2H-NbS2 (space group P63/mmc) / r2SCAN+D4 / unit-cell volume (Z = 2): 118.6 Å³ / volume per atom: 19.76 Å³
CaIrSn2 (space group Cmcm) / PBE / unit-cell volume: 364.5 Å³ / number of atoms in the cell: 16
Pb3CdTe4 (space group Imma) / PET-OMAD-S (machine-learned potential) / unit-cell volume: 1019 Å³ / number of atoms in the cell: 32 / volume per atom: 31.85 Å³
AgAl (space group Pmmn, No. 59) / PET-OMAD-S (machine-learned potential) / volume of the conventional unit cell: 64.35 Å³ / number of formula units Z: 2
Pd2Au7P (space group Cmcm, No. 63) / r2SCAN / unit cell volume: 675.2 Å³ / number of formula units Z: 4
Li2CuP (space group P63/mmc, No. 194) / r2SCAN / volume of the unit cell: 107.0 Å³ / number of formula units Z: 2
MgInPO5 (space group P21/c, No. 14) / PBEsol / cell volume V: 411.1 Å³ / number of atoms in the cell: 32
La2Pd2Al3GaGe2 (space group C2, No. 5) / PBEsol (remark: doubtful: it relaxed to a cell whose proportions differ from the given one's by over 8%) / conventional cell volume: 385.2 Å³ / number of formula units Z: 2 / volume per atom: 19.26 Å³
La2Mn3FeSi4 (space group P-4m2, No. 115) / r2SCAN / unit cell volume: 179.4 Å³ / number of formula units Z: 1
MgV2O4 (space group I41/amd, No. 141) / r2SCAN / volume of the conventional unit cell: 295.7 Å³ / number of formula units Z: 4
Ag3CuHf2O6 (space group P63, No. 173) / r2SCAN / unit-cell volume: 346.8 Å³ / number of formula units Z: 2
erbium manganite (ErMnO3) (space group P63cm, No. 185) / PBE+U / volume of the conventional unit cell: 377.1 Å³ / number of formula units Z: 6